Calculated properties

Compound, Symmetry, System, Functional, Remark, Result
Cd3Hg3S2Se4, P-3m1, -, DFT (LDA), doubtful: it includes the strain energy of another functional's geometry, formation energy -0.33 eV/atom
NaCa2PuO6, P21/c, -, r²SCAN+U, -, energy above hull 0.0 meV/atom; density 5.41 g/cm³
TaPdGe, Pnma, -, DFT (r2SCAN), -, states at the Fermi level 0.50 per eV per atom
Tl2Ce2USe6, C2/m, -, hybrid DFT (HSE06), -, calculated band gap 2.12 eV
Zr5Al2Sn, I4/mcm, -, DFT (r2SCAN), -, magnetisation 0.072 T; spin polarisation at Fermi level -1 %
Ca5Ag2Bi, I4/mcm, -, DFT (r2SCAN), -, magnetic moment 0.06 μB/atom
V2Cr2SiB6, Cmmm, -, PBEsol with the coupling to phonons, -, Sommerfeld coefficient γ 13.05 mJ/(mol K²)
diamond-cubic carbon, -, "Ti_i migration, q=0", RPA+ on HSE06's orbitals, -, migration barrier (in all three dimensions) 1.52 eV
Hf5Sn3N, P63/mcm, -, DFT (r2SCAN), -, interband ε2 (3 eV) 16; interband ε2 (5 eV) 11
Ta6O13, C2/m, -, DFT (r2SCAN), -, absorption of a small sphere in water (400 to 700 nm) 22 μm²/μm³; absorption of a small sphere in water (700 to 1350 nm) 14 μm²/μm³
SrAgSi3, I4mm, -1.2% biaxial strain in the (110) plane, hybrid DFT (HSE06), -, calculated band gap 0.00 eV
(10-110) TlSmSe2 surface, R-3m, "Se-terminated, with TlSm beneath", r²SCAN+rVV10, -, surface energy 0.50 J/m2
CuIn5Se8, F-43m, -, r²SCAN+rVV10, without LO-TO splitting, highest zone-center phonon 222 cm-1
Y2ScAlO, P4/mmm, -, DFT (r2SCAN), -, mean Bader basin volume (Y) 17.4 Å³; mean Bader basin volume (Sc) 14.1 Å³; mean Bader basin volume (Al) 37.0 Å³; mean Bader basin volume (O) 12.4 Å³
Ti3Fe4In, P4/mmm, -, DFT (r2SCAN), -, formation energy -0.06 eV/atom
La4RhO7, C2/m, -, DFT (r2SCAN), -, magnetic moment 0.08 μB/atom